First-principles data

PET-OMAD-S (machine-learned potential) gives CdPb2S3 (#63) a conventional cell volume (24 atoms) of 572.0 Å³.